## Al4N3P (No. 156), lattice fixed to that of Ga4N3P
MACE-MPA-0 (machine-learned potential) results
lowest optical phonon at the zone centre (negative if imaginary): 114.7 cm⁻¹

## AlK3As2 (No. 2), native Al interstitial (Al_i), defect formation energy minimized over growth conditions
r2SCAN+rVV10 with HSE06 band edges results
formation energy with Fermi level at valence band top (charge +2): 0.93 eV
formation energy with Fermi level at valence band top (charge +1): 0.83 eV

## Zn6RuLa2 (No. 12)
r²SCAN results
colour CIELAB (L*): 80
colour CIELAB (a*): 0.00
colour CIELAB (b*): 3
colour CIELAB (C*): 3

## Ti2SiCrC4 (No. 156)
LDA results
net magnetic moment: 0.20 μB/atom